DFT results

crystal & space group & system & functional & remark & result & expt. \\
\hline
rock-salt YSb & Fm-3m & - & r2SCAN meta-GGA & - & formation energy -1.40 eV/atom & formation enthalpy = -50 kcal/mol, or -1.08 eV/atom (NaCl type) \\
monoclinic lithium sulfate & - & p-type carriers & r²SCAN+SOC & The holes are so heavy that they may hop rather than move in bands, which the calculation assumes & Seebeck coefficient at 300 K (doping 1e+18 per cm³) 819 μV/K; Seebeck coefficient at 300 K (doping 1e+19 per cm³) 620 μV/K; Seebeck coefficient at 300 K (doping 1e+20 per cm³) 422 μV/K; Seebeck coefficient at 300 K (doping 1e+21 per cm³) 225 μV/K & - \\
Ba2MnN3 & Cmce & - & r2SCAN meta-GGA & - & mean spins with what they induce (Mn) 1.66 μB & - \\
MgAlO(PO4) & P21/c & - & r²SCAN+rVV10 & - & bulk modulus 91 GPa & - \\
potassium hydroxide & P21/c & electron carriers & r²SCAN+SOC & - & Seebeck coefficient at 300 K (doping 1e+18 per cm³) -395 μV/K; Seebeck coefficient at 300 K (doping 1e+19 per cm³) -205 μV/K; Seebeck coefficient at 300 K (doping 1e+20 per cm³) -64 μV/K & - \\
HfWO4 & Cmmm & - & r²SCAN+U & - & formation energy -2.88 eV/atom & - \\
ordered Hg0.5Zn0.5Se & Pna21 & antisite Se on the Hg sublattice, in the growth environment that most promotes this defect & r²SCAN+rVV10 with HSE06 band edges & - & formation energy with Fermi level in mid gap 1.30 eV & - \\
Au3Ag2In & P-6m2 & neutral vacant In site, 24-atom host supercell & r2SCAN meta-GGA & doubtful & density of states within about 0.4 eV of the Fermi level 0.319 states/eV per atom & - \\
Bi3In5S12 & C2/m & - & HSE06+SOC & - & undoped conductivity over relaxation time (best conducting, 900 K) 0.00012 ×10¹⁸ per Ω m s; undoped conductivity over relaxation time (second, 900 K) 2.3e-05 ×10¹⁸ per Ω m s; undoped conductivity over relaxation time (third, 900 K) 8.1e-06 ×10¹⁸ per Ω m s & - \\
CoPd7 & I4/mmm & - & r²SCAN+SOC & - & magnetic anisotropy constant 1.09 MJ/m³; magnetic anisotropy energy 0.79 meV per magnetic atom; magnetic anisotropy field 5.8 T; magnetic hardness parameter 2.50; bound on the energy product 43 kJ/m³; spin magnetisation 0.47 T & - \\
MnPt7Ge2(100) surface & I4/mmm & 3.9 Å thick & r2SCAN meta-GGA & - & magnetic moment 0.49 μB/atom & - \\
AuPSe & Pca21 & - & r²SCAN+rVV10 & - & energy above hull 61 meV/atom; cohesive energy 3.40 eV/atom; density 7.70 g/cm³; formation energy with spin-orbit coupling -0.055 eV/atom & - \\
Ba3Fe2AlO9 & P-3m1 & Ca substituting for Ba (site 2 of 2), 1 in 9 & PBEsol+DMFT & - & largest lasting moment of a d shell in the paramagnet 4.485 μB; largest instantaneous moment of a d shell 4.538 μB & - \\
CsTl2AcCl6 & R3 & - & r²SCAN+rVV10 & - & energy above hull 94 meV/atom; cohesive energy 3.78 eV/atom; density 4.46 g/cm³; formation energy with spin-orbit coupling -2.018 eV/atom & - \\
Au8SnSb2 & P-1 & - & HSE06 hybrid DFT & - & calculated band gap with spin-orbit coupling 0.00 eV & - \\
Zr2Se2S & C2/c & - & r2SCAN meta-GGA & - & resistivity times mean free path along worst axis 35.0 ×10⁻¹⁶ Ω m² & - \\